Simulation summary

compound & space group & theory & result \\
\hline
alpha-RbAlF$_4$ & P4/mbm, no. 127 & GGA-PBE & conventional cell volume (12 atoms) 174.5 Å³; volume per atom 14.54 Å³ \\
MgCd$_3$S$_3$Se & R3m, no. 160 & GGA-PBE & cell volume (hexagonal axes) 628.4 Å³; number of formula units Z 3 \\
Ag$_2$GaBTe$_3$Se & P1, no. 1 & GGA-PBEsol & unit cell volume (Z = 1) 201.7 Å³ \\
CSi5 & P3m1 & r²SCAN & volume of the conventional unit cell 100.5 Å³; number of formula units Z 1; volume per atom 16.75 Å³ \\
LaBiAl$_2$O$_6$ & Fm$\bar{3}$m, no. 225 & SevenNet-l3i5 (machine-learned potential) & unit cell volume (Z = 4) 439.9 Å³ \\
KPF$_6$ & F$\bar{4}$3m, no. 216 & PBE0 & cell volume V 557.1 Å³; number of formula units Z 4 \\
HfNb$_6$C$_2$N$_5$ & Imm2, no. 44 & GGA-PBEsol & unit cell volume (28 atoms) 303.0 Å³; volume per atom 10.82 Å³ \\
Ta$_2$NbRh & P4/mmm, no. 123 & r²SCAN-L & volume of the conventional unit cell (Z = 1) 67.76 Å³ \\
Zr3RuW2Si3 & Amm2 & PET-OMat-S (machine-learned potential) & volume of the unit cell 298.3 Å³; number of atoms in the cell 18 \\
δ-Ni$_2$Al$_3$ & - & HSE & cell volume 67.54 Å³; number of atoms in the cell 5 \\
NiAl & P6/mmm, no. 191 & MACE-MPA-0 (machine-learned potential) & unit cell volume 85.42 Å³; number of atoms in the cell 6 \\
Ac$_2$Ge$_2$O$_7$ & P2$_1$2$_1$2$_1$, no. 19 & r²SCAN & unit cell volume 713.7 Å³; number of atoms in the cell 44 \\